At the SevenNet-0 (machine-learned potential) level, orthorhombic Sr<sub>4</sub>Al<sub>5</sub>Si (Amm2, no. 38) (remark: without LO-TO splitting) shows a highest-frequency Γ mode without LO–TO splitting of 314 cm⁻¹.
According to r²SCAN, orthorhombic Mg<sub>4</sub>In<sub>2</sub>N (Cmmm, no. 65) has a bulk modulus B<sub>0</sub> of 66 GPa.
At the MACE-MPA-0 (machine-learned potential) level, cubic Au<sub>4</sub>CuIn (F-43m, no. 216) shows a formation energy from the elements of 0.12 eV per atom.
At the r²SCAN level, ScPt6Ag (P4/mmm) (+1.6% biaxial strain in the (001) plane) shows a DOS within ~0.2 eV of E<sub>F</sub> of 0.939 states/eV per atom, an energy relative to the unstrained structure of 6.395 meV atom⁻¹ and a half-trace of the in-plane stress tensor (compression negative) of 3.821 GPa.
According to vdW-DF2, monoclinic MgGeN<sub>2</sub> (Cm, no. 8) (remark: without LO-TO splitting) has a highest-frequency Γ mode without LO–TO splitting of 712 cm⁻¹.
According to HSE, interstitial nickel (Ni<sub>i</sub>) diffusion in hexagonal AlN (P6<sub>3</sub>mc, no. 186) (wurtzite, charge state 0) has a 2D migration barrier in the (0 0 1) plane of 0.91 eV.
At the r²SCAN level, orthorhombic NdBO<sub>3</sub> (Pnma, no. 62) shows an avg. Bader charge (Nd) of 2.31 e, an avg. Bader charge (B) of 2.40 e and an avg. Bader charge (O) of -1.57 e.
According to r²SCAN, K2ZnGe2O6 (C2221) (at 300 K) has a 100 × F<sub>cubic</sub>/F<sub>harmonic</sub> at classical thermal displacements of 17, a percent 4-phonon contribution to τ⁻¹ of heat-carrying phonons of 28 and an off-diagonal contribution to lattice thermal conductivity in percent of 41.